DFT results

Cu₅MgO₈ (F-43m, cubic) by r2SCAN → mean electron mass 2.20 m_e
Al₃PAsSb (C222₁, orthorhombic) by r2SCAN+D3(BJ) (remark: doubtful) → mean electron mass 0.31 m_e
MgMnSe₂ (Pna2₁, orthorhombic) by r2SCAN+rVV10 → mean electron mass 0.49 m_e
Na₂InGaSe₄ (Amm2, orthorhombic) by LMBJ → mean electron mass 0.32 m_e
CsTaV₂O₈ (P2₁/m, monoclinic) by r2SCAN → mean electron mass 4.20 m_e
BaNb₃O₇N (Cm, monoclinic) by r2SCAN → mean electron mass 0.95 m_e
C₁₀H₁₀ClN₃O₂S (P-1, triclinic) by r2SCAN+rVV10 → mean electron mass 6.90 m_e
NaH₄WNS₄ (I-4, tetragonal) by r2SCAN+D3(BJ) → mean electron mass 0.86 m_e
Ca₃Fe₄Mo₆O₂₄ (P-1, triclinic) by r2SCAN+U → mean electron mass 8.40 m_e
CaMgMnF₆ (P-31c, trigonal) by r2SCAN+U → mean electron mass 0.58 m_e
Al₂Ga₂PAsSb₂ (Amm2, orthorhombic) by r2SCAN+D4 → mean electron mass 0.15 m_e
Rb₃Cl₂F (Immm, orthorhombic) by r2SCAN+rVV10 → mean electron mass 0.46 m_e
Li3TaO4 (Pmn21), at 2.5 GPa by r2SCAN → mean electron mass 1.07 m_e
PdH₂S₄O₁₄ (P2₁/c, monoclinic) by r2SCAN+rVV10 → mean electron mass 45.00 m_e
NaCuCdS₂ (P3m1, trigonal), under 3 GPa pressure by r2SCAN → mean electron mass 0.19 m_e
HfSnO₄ (I4₁md, tetragonal) by r2SCAN → mean electron mass 0.36 m_e
C₁₃H₇F₄N (Pc, monoclinic) by r2SCAN+rVV10 → mean electron mass 5.50 m_e
Ca₂LaUS₆ (R3, rhombohedral) by r2SCAN+rVV10 → mean electron mass 15.00 m_e
Tl₂Y₂PaSe₆ (C2/m, monoclinic) by r2SCAN+rVV10 → mean electron mass 2.90 m_e
NaCuIn₂Se₂Te₂ (C2, monoclinic) by LDA → mean electron mass 0.06 m_e
NaSr₃NbO₆ (R-3c, rhombohedral) by r2SCAN → mean electron mass 1.70 m_e
YBi(BO3)2 (R-3) by r2SCAN → mean electron mass 1.10 m_e
KYbBr3 (Pm-3m), -0.75% biaxial strain in the (111) plane by GAM → mean electron mass 0.36 m_e
KPt₂Se₃ (R-3m, rhombohedral) by r2SCAN+rVV10 → mean electron mass 0.37 m_e
tin dichloride difluoride (SnCl₂F₂) (P-1, triclinic) by r2SCAN+rVV10 → mean electron mass 0.74 m_e
Na3CeSb2Te6 (C2/m) by r2SCAN+rVV10 → mean electron mass 7.80 m_e
Cu4Hf7S16 (R3m) by r2SCAN → mean electron mass 0.41 m_e
Li₂SiOS₂ (Cmc2₁, orthorhombic) by r2SCAN → mean electron mass 0.90 m_e
M'-yttrium tantalate (P2/c, monoclinic), under +3.6% shear between [010] and [001] by MGGAC → mean electron mass 1.81 m_e
YAlF₆ (Fm-3m, cubic) by PBEsol → mean electron mass 0.61 m_e
Cs₃NaAu₂P₂ (Pm, monoclinic) by r2SCAN+rVV10 → mean electron mass 0.52 m_e
potassium hexabromostannate (K₂SnBr₆) (P4/mnc, tetragonal) by r2SCAN+rVV10 → mean electron mass 0.50 m_e